First-principles data

ordered Mg0.2Hg0.4Cd0.4Se (space group C2) was studied in r2SCAN+rVV10, where its volume equals 28.1 Å³ per atom.
Within DFT (r2SCAN), NiPd2Al3 intermetallic (space group P4/mmm) is found to have a volume of 13.4 Å³ per atom.
Within MACE-MPA-0 (machine-learned potential), ordered Hf1.5Zr0.5Al (space group P-3m1) is found to have a volume of 19.9 Å³ per atom.
ordered Mg0.25Zn0.75O (space group P-43m) (-1.5% strain applied along the [001] axis) was studied in rigid-ion Morse (force field), where its volume equals 11.7 Å³ per atom.
Ba2Ac2FeCrTi2O12 (space group I-42d) was studied in DFT (r2SCAN), where its volume equals 12.6 Å³ per atom.
Within DFT (r2SCAN), TlCoZrS3 (space group P21/m) is found to have a volume of 22.6 Å³ per atom.
Within DFT (r2SCAN), Cu4P3Se4 (space group P-1) is found to have a volume of 20.1 Å³ per atom.
Within BEEF-vdW, Pt2CuAl5 intermetallic (space group Pm) is found to have a volume of 15.1 Å³ per atom.
Within MS-B86bl, Sr3Ca3As4N2 (space group P-62m) is found to have a volume of 25.5 Å³ per atom.
Within r2SCAN+rVV10, yttrium ruthenium iodide (Y6RuI10) (space group P-1) is found to have a volume of 36.8 Å³ per atom.
vanadium zirconium tantalum oxide (VZrTaO6) (space group P4_2nm) was studied in DFT-PBEsol, where its volume equals 11.5 Å³ per atom.
Within r2SCAN+rVV10, cesium neptunium bromide (CsNpBr6) (space group R-3m) is found to have a volume of 37.0 Å³ per atom.